Computed values

DFT-r2SCAN gives Pt$_3$Se$_2$ (R32, No. 155) a color coordinate L* of 79, an a* value of 1, a CIELAB b* (+ yellow, − blue) of 4 and a C* of 4. DFT-r2SCAN gives Ba$_4$SrBi$_3$O$_{12}$ (C2/m, No. 12) a color coordinate L* of 51, an a* value of 2, a CIELAB b* (+ yellow, − blue) of 13 and a C* of 13.